ZnGa₂SnN₄ (I4̄2m, #121) by DD-r2SCANH+SOC => theoretical smallest direct gap 2.154 eV
YNbO4 (I41/amd), +4.5% shear strain between [100] and [001] by optB88-vdW => theoretical smallest direct gap 3.876 eV; vs expt.: unstrained YNbO4 (C2/c): optical gap 4.3 eV (luminescence excitation spectrum)